Task: estimate the r²SCAN result for Mo<sub>5</sub>Nb<sub>5</sub>W<sub>2</sub> (C2/m).
Answer: mean Nb Bader volume 15.1 Å3, mean W Bader volume 18.9 Å3 and mean Mo Bader volume 17.1 Å3